LiCa3PtO6 (R-3c)
functional: r²SCAN
energy above the convex hull: 0.0 meV per atom
atomization energy per atom: 5.08 eV atom⁻¹
electronic density of states at the Fermi level N(EF): 0.38 per eV per atom
Sommerfeld constant without mass enhancement: 9.8 mJ/(mol K²)
theoretical density: 5.27 g/cc
E_form (SOC): -2.315 eV atom⁻¹